Simulation summary

HSE06 hybrid DFT run on monoclinic ZrO2, germanium–titanium defect pair (Ge_Zr–Ti_Zr) finished: E_b (> 0 is attractive) for Ge_Zr• + Ti_Zr× -> (Ge_Zr–Ti_Zr)• = 0.36 eV, E_b (> 0 is attractive) for Ge_Zr× + Ti_Zr× -> (Ge_Zr–Ti_Zr)× = 0.22 eV, E_b (> 0 is attractive) for Ge_Zr′′ + Ti_Zr× -> (Ge_Zr–Ti_Zr)′′ = 0.22 eV, E_b (> 0 is attractive) for Ge_Zr′′ + Ti_Zr′ -> (Ge_Zr–Ti_Zr)′′′ = -0.14 eV
HSE06 hybrid DFT run on CMo2 [P-3m1] finished: lowest ω_opt(Γ) (< 0 if imaginary) = 206.3 cm⁻¹
r2SCAN+rVV10 run on SnGe2As3 [C2/m], at 300 K finished: phonon thermal conductivity (κ_ph) = 11 W/(m K), isotopically pure κ_ph = 11 W/(m K), lattice thermal conductivity at a grain size of 100 nm = 5.2 W/(m K), thermal diffusivity due to phonons = 6.9 mm²/s, volumetric specific heat at constant volume = 1.55 MJ/(m³ K), heat-capacity-weighted mean anharmonic linewidth relative to frequency (%) = 0.49
HSE06+D3 run on post-perovskite CaIrO3 finished: E_f = -1.79 eV atom⁻¹